{"formula": "Ca2TlIO6", "sg": "R3, rhombohedral", "xc": "r²SCAN", "E_form [eV per atom]": -1.72}